Q: What does rigid-ion Morse (force field) give for monoclinic zirconia?
A: The unit cell volume (Z = 4) is 141.6 Å³.

Q: What does r²SCAN give for dimanganese arsenide (F-43m) (remark: doubtful)?
A: The unit cell volume is 183.2 Å³ and the number of formula units Z is 4.

Q: What does GGA-PBEsol give for Ag2ZnSiO4 (Pc)?
A: The unit cell volume (Z = 2) is 204.6 Å³.

Task: estimate the DFT-LDA result for ordered Rb0.5Na0.5TaO3 (R3m).
Answer: unit cell volume (hexagonal axes, 30 atoms) 371.4 Å³ and volume per atom 12.38 Å³

Q: What does GGA-PBEsol give for Ba (Im-3m)?
A: The unit cell volume is 116.1 Å³ and the number of atoms in the cell is 2.

Q: What does r2SCAN+rVV10 give for GaSn3S7 (R-3)?
A: The unit cell volume (hexagonal axes) is 1488 Å³ and the number of atoms in the cell is 66.

Task: estimate the optB88-vdW result for Lu4CS2 (Cmmm).
Answer: unit cell volume (Z = 2) 289.0 Å³

Q: What does PET-OMat-S (machine-learned potential) give for LuNi4Sn (F-43m)?
A: The unit cell volume (Z = 4) is 339.9 Å³ and the volume per atom is 14.16 Å³.

Q: What does PET-OMAD-S (machine-learned potential) give for Y2PdAg (Fm-3m)?
A: The unit cell volume (Z = 4) is 347.4 Å³.

Q: What does rev-vdW-DF2 give for CaVI4 (P2/m)?
A: The unit cell volume is 212.1 Å³ and the number of atoms in the cell is 6.

Q: What does GGA-PBEsol give for La4Au2Zn5Ag (Fmm2)?
A: The unit cell volume (48 atoms) is 1066 Å³.

Q: What does r2SCAN+D4 give for Th2GeI2 (R-3m)?
A: The unit cell volume (hexagonal axes) is 528.8 Å³ and the number of atoms in the cell is 15.

Task: estimate the r²SCAN result for Cd3MgSeTe3 (Pmm2).
Answer: unit cell volume 265.4 Å³ and number of formula units Z 1

Q: What does MACE-MPA-0 (machine-learned potential) give for Sr2NbPbO6 (P4/mmm)?
A: The unit cell volume is 153.9 Å³, the number of atoms in the cell is 10 and the volume per atom is 15.39 Å³.

Q: What does SevenNet-0 (machine-learned potential) give for SnO2 (P3221)?
A: The unit cell volume (Z = 3) is 159.1 Å³ and the volume per atom is 17.68 Å³.

Q: What does r²SCAN give for Ga2Sc2BN5 (Imm2)?
A: The unit cell volume is 225.8 Å³ and the number of atoms in the cell is 20.

Task: estimate the r²SCAN result for CoCu2Al4 (R-3m).
Answer: unit cell volume (hexagonal axes, 21 atoms) 280.1 Å³

Q: What does r²SCAN give for AgPd4Sn (F-43m)?
A: The unit cell volume (Z = 4) is 413.8 Å³.

Q: What does r²SCAN give for Cs7NbBi4 (Pmn21)?
A: The unit cell volume (24 atoms) is 1213 Å³ and the volume per atom is 50.55 Å³.

Task: estimate the PET-OMat-S (machine-learned potential) result for Ca2AuN (R-3m).
Answer: unit cell volume (hexagonal axes) 248.8 Å³ and number of atoms in the cell 12

Q: What does r2SCAN+D3(BJ) give for WReSe2Te2 (P-6m2)?
A: The unit cell volume (Z = 1) is 134.7 Å³.

Q: What does r²SCAN give for Ge2O (P-3m1)?
A: The unit cell volume is 44.80 Å³, the number of formula units Z is 1 and the volume per atom is 14.93 Å³.

Task: estimate the OFR2 result for Zr2TaC2 (C2/c).
Answer: unit cell volume 292.6 Å³ and number of atoms in the cell 20

Q: What does r2SCAN+D3(BJ) give for ordered PtS0.5Se1.25Te0.25 (P3m1)?
A: The unit cell volume is 249.5 Å³ and the number of atoms in the cell is 12.